DFT results

At the DFT-PBEsol level, NiCoSi4 [C2/m, #12] shows a conventional cell volume (24 atoms) of 303.4 Å³ and a volume per atom of 12.64 Å³.

At the HSE06+D3 level, TlCd2InO6H4F2 [P1, #1] shows a conventional cell volume (16 atoms) of 174.1 Å³.

At the DFT-r2SCAN level, WMo [P4/nmm] shows a conventional cell volume of 63.08 Å³ and a number of formula units Z of 2.

At the r²SCAN+D3(BJ) level, C14H8ClNO2 [P212121, #19] shows a conventional cell volume (Z = 4) of 1079 Å³.

According to r²SCAN+rVV10, PtSnMoTe6 [P3m1] has a conventional cell volume of 251.4 Å³, a number of formula units Z of 1 and a volume per atom of 27.94 Å³.

At the DFT (LDA) level, CdPd3 [R-3m, #166] shows a conventional cell volume (hexagonal axes) of 181.1 Å³ and a number of formula units Z of 3.

According to SCAN+rVV10, SrNbNO2 [P4mm] has a conventional cell volume (Z = 1) of 68.53 Å³.

At the DFT-PBE level, TaSbO5 [Pmmm] shows a conventional cell volume (14 atoms) of 203.3 Å³.

At the rev-vdW-DF2 level, hexagonal GST-147 [P-3m1, #164] shows a conventional cell volume (12 atoms) of 378.7 Å³.

At the WC level, BaTeO3 [P21/m] shows a conventional cell volume (10 atoms) of 182.4 Å³ and a volume per atom of 18.24 Å³.

According to PBE+D3(BJ), BiAuAsBr [R3m, #160] has a conventional cell volume (hexagonal axes) of 369.1 Å³, a number of formula units Z of 3 and a volume per atom of 30.76 Å³.

According to HSE12+SOC, AlMg2LiSe4 [I-4, #82] has a conventional cell volume of 393.0 Å³ and a number of formula units Z of 2.

According to DFT (LDA), orthorhombic indium monosulfide has a conventional cell volume of 176.1 Å³ and a number of formula units Z of 4.

According to DFT-PBEsol, strontium disilicide [P-3m1, #164] has a conventional cell volume (Z = 1) of 68.65 Å³.

At the AM05 level, InPtZrLi [F-43m, #216] shows a conventional cell volume of 271.7 Å³, a number of atoms in the cell of 16 and a volume per atom of 16.98 Å³.

According to DFT-PBEsol, ZnPbSeTe [P3m1, #156] has a conventional cell volume of 126.0 Å³, a number of formula units Z of 1 and a volume per atom of 31.51 Å³.